r2SCAN+rVV10 gives rhombohedral ReSb5O12(SO4)4 [R3] a volume of the conventional unit cell (hexagonal axes, 114 atoms) of 1377 Å³. PBEsol predicts that AlP [P-6m2] has a unit cell volume (2 atoms) of 32.87 Å³.